Calculated properties

KCaAs (P4/nmm); HSE06; volume of the conventional unit cell (6 atoms) 201.7 Å³
orthorhombic cesium lanthanum germanide CsLaGe (Pnma, No. 62); r2SCAN; volume of the conventional unit cell 440.3 Å³; number of atoms in the cell 12; volume per atom 36.69 Å³
rhombohedral AlAsInSb (R3m, No. 160); SevenNet-l3i5 (machine-learned potential); volume of the conventional unit cell (hexagonal axes) 359.4 Å³; number of atoms in the cell 12
monoclinic potassium titanium sulfide K2TiS3 (C2/m, No. 12); PBE; volume of the conventional unit cell (24 atoms) 582.0 Å³
hexagonal KLaO6ReTc (P-6m2, No. 187); HSE06; volume of the conventional unit cell 255.2 Å³; number of formula units Z 2
orthorhombic thallium iron selenide TlFe2Se2 (Cmcm, No. 63); r2SCAN; volume of the conventional unit cell 436.2 Å³; number of formula units Z 4
MnGe (P213); MACE-MPA-0 (machine-learned potential); volume of the conventional unit cell (Z = 4) 107.5 Å³
tetragonal hafnium zirconium selenide HfZrSe4 (I-4m2, No. 119); PET-OMat-S (machine-learned potential); volume of the conventional unit cell 325.6 Å³; number of formula units Z 2; volume per atom 27.13 Å³
tetragonal intermetallic Fe6CoPt (P4/mmm, No. 123); PET-OMat-S (machine-learned potential); volume of the conventional unit cell 98.75 Å³; number of formula units Z 1
hexagonal intermetallic Al2LaZn3 (P6/mmm, No. 191); PET-OMat-S (machine-learned potential); volume of the conventional unit cell (Z = 1) 114.7 Å³
trigonal Pt2S3Se3Ta (P3m1, No. 156); HSE06+D3(BJ); volume of the conventional unit cell 170.5 Å³; number of atoms in the cell 9
PdPtBr4 (P-1); r2SCAN; volume of the conventional unit cell (Z = 2) 341.6 Å³
rhombohedral LiOSbSe (R3m, No. 160); vdW-DF-C09; volume of the conventional unit cell (hexagonal axes, 12 atoms) 207.5 Å³; volume per atom 17.30 Å³
tetragonal sodium metagallate (I-42d, No. 122); HSE06; volume of the conventional unit cell (16 atoms) 208.7 Å³
orthorhombic magnesium cobalt manganese oxide MgCo2Mn2O8 (Imm2, No. 44); r2SCAN+U; volume of the conventional unit cell 264.7 Å³; number of atoms in the cell 26
monoclinic intermetallic CoInSn2 (Cm, No. 8); r2SCAN; volume of the conventional unit cell 342.1 Å³; number of formula units Z 4
cubic INaO6Ra2 (Fm-3m, No. 225); r2SCAN; volume of the conventional unit cell 611.6 Å³; number of atoms in the cell 40
tetragonal silver copper silicide Ag2CuSi (P4/mmm, No. 123); PBEsol; volume of the conventional unit cell (Z = 1) 59.64 Å³
hexagonal lithium rhenium nitride LiReN2 (P63/mmc, No. 194); r2SCAN; volume of the conventional unit cell 73.20 Å³; number of formula units Z 2; volume per atom 9.150 Å³
trigonal lead yttrium indium bromide PbYInBr6 (P-31c, No. 163); r2SCAN+rVV10; volume of the conventional unit cell 658.1 Å³; number of formula units Z 2
monoclinic ClCo2F3 (C2/m, No. 12); r2SCAN+U+rVV10; volume of the conventional unit cell (Z = 4) 371.0 Å³
hexagonal cerium copper silicide CeCuSi (P63/mmc, No. 194); HSE06; volume of the conventional unit cell (Z = 2) 125.8 Å³
trigonal Hg2STe3Zn2 (P3m1, No. 156); PBEsol; volume of the conventional unit cell 230.4 Å³; number of formula units Z 1; volume per atom 28.80 Å³
tetragonal BrIORb4 (I4mm, No. 107); SevenNet-0 (machine-learned potential); volume of the conventional unit cell 557.2 Å³; number of atoms in the cell 14